Computed values

Within r2SCAN+rVV10, Ba4In2Se2S5 (space group P4/mbm, tetragonal) is found to have a mass-specific isochoric heat capacity at 298 K of 0.280 J g⁻¹ K⁻¹.

BaSn2O3 (space group Cmcm) was studied in DFT-r2SCAN, where its mass-specific isochoric heat capacity at 298 K equals 0.306 J g⁻¹ K⁻¹.

Within r2SCAN+rVV10, KLaTe2 (space group R-3m) is found to have a mass-specific isochoric heat capacity at 298 K of 0.226 J g⁻¹ K⁻¹.

Within DFT-r2SCAN, Zn2GeSiP4 (space group I-4, tetragonal) is found to have a mass-specific isochoric heat capacity at 298 K of 0.479 J g⁻¹ K⁻¹.